First-principles data

compound; symmetry; case; functional; remark; result
rhombohedral NaCu2SbCl6; R-3, no. 148; -; r2SCAN+rVV10; -; "electron density of states mass 1.3 m_e; effective density of conduction states at 300 K 3.9e+19 per cm³; distance to the next conduction band 0.50 eV; hole mass 10 m_e; hole density of states mass 15 m_e; effective density of valence states at 300 K 1.5e+21 per cm³"
Ba2LaAl2Sb4; C2/m; -; r2SCAN+rVV10; -; states at the Fermi level 0.43 per eV per atom
trigonal SiBiTe3; P-31m, no. 162; -; rVV10; -; "hole mass (harmonic mean over directions) 0.275 m_e; shear modulus (Hill average) 12.18 GPa; Young's modulus (Hill average) 31.42 GPa; elastic constant C11 57.14 GPa; elastic constant C12 20.16 GPa"
orthorhombic SiNCl; Pca21, no. 29; -; r2SCAN+rVV10 shifted to the HSE06 gap; -; "onset of direct absorption at 1 per μm 7.31 eV; calculated onset above band gap 0.34 eV; onset of direct absorption at 10 per μm 7.54 eV; direct absorption at 589 nm 0.00 per μm; efficiency of an ideal solar cell 0.5 μm thick by direct absorption 0.0 %"
monoclinic CaMg3Au; P21/m, no. 11; -; r2SCAN; -; "mean Bader charge (Ca) 1.35 e; mean Bader charge (Mg) 0.60 e; mean Bader charge (Au) -3.14 e"
orthorhombic TiP2S6(110) with a hexagonal NbB2(11-20) overlayer; -; -; r2SCAN+rVV10; -; "shortest distance across 1.84 Å; interface dipole -1.18 eV"
tetragonal CsCuCl2F; I4/mmm, no. 139; -; r2SCAN+U+rVV10; -; "energy above hull 66 meV/atom; density 4.09 g/cm³"
Hf4AlSiC2; P-6m2; on the lattice of Ti4AlSiC2; rSCAN; -; density of states within about 0.2 eV of the Fermi level 0.307 states/eV per atom
tetragonal CeTe2; P4/nmm, no. 129; -; r2SCAN+rVV10; -; "nearest neighbours (Te–Te) 3.19 Å; nearest neighbours (Ce–Te) 3.29 Å"
orthorhombic ZrTi2Ru; Immm, no. 71; -; r2SCAN; -; "wavelength (dip in reflectance) 400 nm; reflectance (dip in reflectance) 49 %"
rhombohedral CoNi; R-3m, no. 166; -; r2SCAN; -; bulk modulus 222 GPa
tetragonal Ba2AtBr3; P-4m2, no. 115; -; r2SCAN+rVV10 shifted to the HSE06 gap; -; "refractive index at 589 nm (across c) 1.90; refractive index at 589 nm (along c) 1.91"
tetragonal BaGeAs2; I-42d, no. 122; temperature: 300 K; r2SCAN+rVV10; -; "frequency below which heat is carried in 100 nm grains (50%) 44 cm-1; frequency below which heat is carried in 100 nm grains (90%) 133 cm-1"
rhombohedral Li2CaHgCl6; R3, no. 146; -; HSE06; -; "calculated least direct gap 4.24 eV; calculated band gap with spin-orbit coupling 4.14 eV; calculated least direct gap with spin-orbit coupling 4.21 eV"
orthorhombic ZrRhPdPt; Pmmm, no. 47; -; r2SCAN; -; calculated band gap 0.00 eV
orthorhombic Rb2MnSiS4; Fddd, no. 70; -; r2SCAN+rVV10; -; energy of formation -1.26 eV/atom
tetragonal CrPt9Al2; P4/mmm, no. 123; -; r2SCAN; -; "mean Bader charge (Cr) 1.18 e; mean Bader charge (Pt) -0.61 e; mean Bader charge (Al) 2.17 e"
tetragonal Ta4NiGa; P4/mcc, no. 124; -; r2SCAN; -; net moment 0.00 μB/atom
orthorhombic ScTe2; Immm, no. 71; -; PBEsol with spin–orbit coupling; -; phonon-limited resistivity at 300 K 35.0 μΩ cm
rhombohedral TiMoC2; R-3m, no. 166; -; r2SCAN; -; states at the Fermi level 0.31 per eV per atom
monoclinic CsPaOSe2; P21/m, no. 11; -; r2SCAN+rVV10; -; "electron mass (along b) 25 m_e; electron mass (at 7° from c) 40 m_e"
monoclinic RbFeCrTe3; P21/m, no. 11; -; r2SCAN+rVV10; -; "plasma frequency 1.05 eV; rms Fermi velocity 2.47 ×10⁵ m/s; resistivity times mean free path 123 ×10⁻¹⁶ Ω m²; lowest plasma frequency 0.34 eV; highest plasma frequency 1.29 eV; resistivity times mean free path along best axis 83.3 ×10⁻¹⁶ Ω m²"
Gd2HfO5; Cmcm; at 300 K; r2SCAN; -; "lattice thermal conductivity within one 100 nm grain (a) 6.6 W/(m K); lattice thermal conductivity within one 100 nm grain (b) 3.8 W/(m K); lattice thermal conductivity within one 100 nm grain (c) 6.7 W/(m K)"
2H-GaSb; -; holes; r2SCAN with spin–orbit coupling; The undoped crystal's own electrons and holes change the coefficient by 10 μV/K or more up to 10¹⁹ per cm³ at 600 K and up to 10¹⁹ at 900 K, and the second set's often at heavier doping and lower temperature too. Those values, of which some even have their sign reversed, hang on the gap, and on giving electrons and holes the same relaxation time. r2SCAN usually makes a gap too narrow. HSE06 gives these bands a gap of 0.50 eV; "Seebeck coefficient at 900 K (doping 1e+18 per cm³) -139 μV/K; Seebeck coefficient at 900 K (doping 1e+19 per cm³) 84 μV/K; Seebeck coefficient at 900 K (doping 1e+20 per cm³) 160 μV/K"
monoclinic C19H15N3OS; P21, no. 4; -; r2SCAN+rVV10; -; "field gradient Vzz (O) -17.3 ×10²¹ V/m²; field gradient's asymmetry (O) 0.16; quadrupole coupling size (O) 10.7 MHz; highest NQR line (O) 3.20 MHz; field gradient Vzz (S) -21.8 ×10²¹ V/m²; field gradient's asymmetry (S) 0.83"
orthorhombic Na3Ca2YbBiSb2; Amm2, no. 38; -; r2SCAN+rVV10; -; energy of formation -0.89 eV/atom
In5AlN2As4; P3m1; neutral N vacancy (4-fold site), 36-atom cell, from the pure elements; r2SCAN+rVV10; doubtful: it includes the strain energy of another functional's geometry; defect formation energy -0.05 eV
trigonal Ge2SnSSe2; P-3m1, no. 164; -; HSE06; doubtful: it includes the strain energy of another functional's geometry; energy of formation -0.20 eV/atom
Ir(111)–YSi(111) (CrB structure) interface; -; -; r2SCAN+rVV10; this method failed its lab check; "work of separation 3.85 J/m²; work of adhesion (at most twice the metal's surface energy) 3.85 J/m²; contact angle 71 degrees"
tetragonal UAl2Si; P4/mmm, no. 123; -; r2SCAN; -; "colour CIELAB (L*) 80; colour CIELAB (a*) -1; colour CIELAB (b*) 4; colour CIELAB (C*) 4"
cubic ScAl3(110)/orthorhombic Sb2Se3(100) interface; -; -; r2SCAN+rVV10 with HSE06 band edges; this method failed a lab check: a barrier's change between two metals on one substrate; "electron barrier 0.34 eV; hole barrier 1.00 eV"
rhombohedral Y2C(0001)/monoclinic ZrO2(110) interface; -; -; r2SCAN+rVV10 with HSE06 band edges; this method failed a lab check: a barrier's change between two metals on one substrate; "electron barrier 0.572 eV; hole barrier 4.63 eV"